Simulation summary

- monoclinic C<sub>5</sub>H<sub>4</sub>CuNS in C2/c, No. 15: r2SCAN+rVV10 average N Bader charge -1.33 e, average H Bader charge 0.07 e, average Cu Bader charge 0.58 e, average C Bader charge 0.16 e, average S Bader charge -0.34 e
- monoclinic In<sub>2</sub>Sn<sub>2</sub>S<sub>3</sub> in C2/c, No. 15: r2SCAN+rVV10 average In Bader charge 0.63 e, average Sn Bader charge 0.94 e, average S Bader charge -1.05 e
- MgCo2NiC in P4/mmm: DFT (r2SCAN) average Mg Bader charge 1.60 e, average Co Bader charge -0.06 e, average Ni Bader charge -0.22 e, average C Bader charge -1.25 e
- hexagonal Pb<sub>7</sub>Br<sub>2</sub>F<sub>12</sub> in P-6, No. 174: DFT (r2SCAN) average Pb Bader charge 1.57 e, average Br Bader charge -0.66 e, average F Bader charge -0.80 e
- orthorhombic CaAlO(BO<sub>3</sub>) in Ccc2, No. 37: DFT (r2SCAN) average Ca Bader charge 1.65 e, average Al Bader charge 2.57 e, average B Bader charge 2.42 e, average O Bader charge -1.66 e
- monoclinic Rb<sub>3</sub>NpV<sub>2</sub>Se<sub>6</sub> in C2/m, No. 12: r2SCAN+rVV10 average Rb Bader charge 0.77 e, average Np Bader charge 1.87 e, average V Bader charge 1.37 e, average Se Bader charge -1.15 e
- orthorhombic Zr<sub>3</sub>TiIn in Cmcm, No. 63: DFT (r2SCAN) average Zr Bader charge 0.33 e, average Ti Bader charge 0.27 e, average In Bader charge -1.28 e
- monoclinic Ca<sub>5</sub>MgCl<sub>12</sub> in C2/m, No. 12: r2SCAN+rVV10 average Ca Bader charge 1.59 e, average Mg Bader charge 1.75 e, average Cl Bader charge -0.81 e
- orthorhombic Cr<sub>2</sub>CoB<sub>2</sub> in Immm, No. 71: DFT (r2SCAN) average Cr Bader charge 0.92 e, average Co Bader charge -0.38 e, average B Bader charge -0.73 e
- trigonal TlCaUCl<sub>6</sub> in P-31c, No. 163: r2SCAN+U average Tl Bader charge 0.81 e, average Ca Bader charge 1.60 e, average U Bader charge 2.14 e, average Cl Bader charge -0.76 e
- triclinic C<sub>11</sub>H<sub>11</sub>IN<sub>2</sub>O<sub>2</sub> in P-1, No. 2: r2SCAN+rVV10 average C Bader charge 0.22 e, average H Bader charge 0.11 e, average O Bader charge -1.21 e, average N Bader charge -0.70 e, average I Bader charge 0.16 e
- trigonal TlNb(AsO<sub>4</sub>)<sub>2</sub> in P-3m1, No. 164: DFT (r2SCAN) average Tl Bader charge 0.87 e, average Nb Bader charge 3.01 e, average As Bader charge 2.89 e, average O Bader charge -1.21 e